formula	space group	theory	bulk modulus [GPa]
LiZn3Sb5	P-43m	r2SCAN+D4	49
Sc2Ti3C2N3	I4/mmm	r2SCAN	244
V4C2PS	P-6m2, no. 187	PBEsol	233
La2CoPt3Ge4	P-4m2, no. 115	r2SCAN	129
Mg2InN	R-3m, no. 166	SevenNet-l3i5 (machine-learned potential)	60
Sc4PS3	Pm-3m, no. 221	PET-OMAD-S (machine-learned potential)	106
sillimanite-type LiZn(SO4)F	-	r2SCAN	84
Y2Ir3AuSi4	P-4m2, no. 115	r2SCAN	174
V6RuPd	Pm-3, no. 200	r2SCAN	227
MgTaCu2	Fm-3m	PBEsol	143
Pd6Au5Sb	Immm	r2SCAN	157
CoNiAs4	P2/m, no. 10	r2SCAN	133